Computed values

Fe2Co5Zn (#139) by DFT (r2SCAN) => cell volume (16 atoms) 182.1 Å³
Pt3Cd4 (#12) by PET-OMat-S (machine-learned potential) => volume of the conventional unit cell (14 atoms) 293.8 Å³
SrPd2Sn2 (I4/mmm) by DFT (r2SCAN) => volume of the unit cell (Z = 2) 238.7 Å³
L12 PtNi3 (Pm-3m) by DFT (PBE) => unit cell volume (4 atoms) 48.82 Å³
calcite CaCO3 by PET-MAD-S 1.6 (machine-learned potential) => volume of the conventional unit cell (hexagonal axes) 368.9 Å³, number of atoms in the cell 30
LiGaS2 (#122) by DFT (PBEsol) => unit-cell volume (16 atoms) 315.4 Å³
TiHg (#123) by DFT (r2SCAN) => unit-cell volume (2 atoms) 37.13 Å³
RbK2Tl2In2I7 (R-3m) by hybrid DFT (HSE06) => conventional cell volume (hexagonal axes) 1921 Å³, number of formula units Z 3
Rb2FeO4 (#62) by r2SCAN+U => volume of the conventional unit cell (28 atoms) 510.4 Å³
AlPb (#166) by PET-OMAD-S (machine-learned potential) => unit cell volume (hexagonal axes, Z = 3) 147.4 Å³, volume per atom 24.57 Å³
CaPtN (#131) by DFT (r2SCAN) => unit cell volume (Z = 2) 101.2 Å³
In4PAsSb2 (#160) by DFT (PBE) => unit cell volume (hexagonal axes) 772.2 Å³, number of formula units Z 3
HfTa2O7 (#46) by DFT (r2SCAN) => unit cell volume (Z = 4) 490.0 Å³
K3Mg2BiO6 (C2/m) by SevenNet-l3i5 (machine-learned potential) => conventional cell volume 342.1 Å³, number of atoms in the cell 24
Al4BAs3Sb2 (#160) by SG4 => cell volume (hexagonal axes, 30 atoms) 700.4 Å³, volume per atom 23.35 Å³
AlIn (#123) by MACE-MPA-0 (machine-learned potential) => cell volume 43.96 Å³, number of formula units Z 1